First-principles data

At the GW (G₀W₀@PBE) level, KNO3 in R3m shows a calculated band gap Eg of 7.1 eV.
At the PET-OMat-S (machine-learned potential) level, ordered Sr0.25Ca0.75S in P4/mmm shows a softest optical mode frequency at q = 0 (negative if unstable) of 74.11 cm^-1, an average κL at room temperature of 8.915 W m-1 K-1, a phonon thermal conductivity perpendicular to the c-axis at room temperature of 9.987 W m-1 K-1, a lattice thermal conductivity parallel to c (300 K) of 6.771 W m-1 K-1 and an average lattice thermal conductivity of the isotopically pure crystal at room temperature of 9.111 W m-1 K-1.
At the r2SCAN+rVV10 level, Ba2ZrTe2S2 in I4/mmm (at 300 K) shows an intragranular κ_lat along the a axis (grain size 100 nm) of 3.1 W m-1 K-1, a phonon thermal conductivity in the b direction inside one 100 nm grain of 3.1 W m-1 K-1 and a c-axis lattice thermal conductivity of a single 100 nm grain of 0.90 W m-1 K-1.
According to r2SCAN meta-GGA, Pt6TaTi in P4/mmm has an average spin moment per Ti atom including induced moments of 0.73 μ_B.
According to r2SCAN+rVV10, AgFrO in I4/mmm has an EFG Vzz (Fr) of -23.8 ×10²¹ V/m², a (Vxx − Vyy)/Vzz at the Fr site of 0.86, an EFG Vzz (Ag) of -23.4 ×10²¹ V/m², a (Vxx − Vyy)/Vzz at the Ag site of 0.14, an EFG Vzz (O) of -8.84 ×10²¹ V/m² and a (Vxx − Vyy)/Vzz at the O site of 0.15.
According to r2SCAN+rVV10, Cu3Mn3O8 in P43212 has a formation energy per atom of -1.6 eV per atom.
At the r2SCAN meta-GGA level, Ga7Ni3 in Im-3m shows an elastic modulus c11 of 231 GPa, an elastic modulus c12 of 61.2 GPa and an elastic modulus c44 of 52.1 GPa.
According to HSE06 hybrid DFT, BaO17Si5Y4(100) in P21/m (terminated by 2 O, with Y2O7 beneath, from the bulk band edges) has a VBM depth below vacuum of 7.6 eV.
According to HISS, a tin atom occupying an aluminum lattice site (SnAl) (10-fold site) in Al4Fe3 in C2/m (8.33% Sn) has an average DOS within approximately ±0.4 eV of the Fermi level of 0.192 states/eV per atom, a spin polarisation near the Fermi level of -7.06 %, a total spin magnetic moment of the cell of 20.6 μ_B and a largest single-site spin moment (m_max) of 2.758 μ_B.
At the PET-OMAD-S (machine-learned potential) level, Ag5CaIn in I-4m2 shows a softest optical mode frequency at q = 0 (negative if unstable) of 58.40 cm^-1.
At the r2SCAN+SOC level, Te2Y in P4/nmm (remark: doubtful) shows an average DOS within approximately ±0.4 eV of the Fermi level of 0.156 states/eV per atom.
According to r2SCAN meta-GGA, Ca4Ga5Sc in P4/mmm has an absorption cross section per unit volume of a small sphere in water from 400 to 700 nm of 21 μm²/μm³ and an absorption cross section per unit volume of a small sphere in water from 700 to 1350 nm of 6.2 μm²/μm³.
According to r2SCAN+rVV10, Bi2SeS2 in R-3m has an electron affinity of an isolated layer of 5.20 eV, a layer thickness z_max − z_min from atomic coordinates of 6.78 Å, a lattice strain on going from bulk to free-standing monolayer of -0.4 %, a repeat distance per layer in the bulk of 9.48 Å and a shortest interatomic distance between layers of 3.60 Å.
According to HSE06 hybrid DFT, AgFPbSe in P4/nmm (-2% biaxial strain in the (001) plane) has a mean atomic volume of 20 Å³/atom.
At the r2SCAN+rVV10 level, C2H12F6N6Zr in P-1 shows a shortest N–H bond length of 1.01 Å, a shortest C–N bond length of 1.33 Å, a shortest H–F bond length of 1.79 Å and a shortest Zr–F bond length of 2.01 Å.
When CKN (cubic, Fm-3m) is measured, the bulk modulus is 14.3 GPa (single crystal, 298 K, derived from single-crystal elastic constants). At the rVV10 level, orthorhombic CKN in Pmmn shows a bulk modulus of 20 GPa.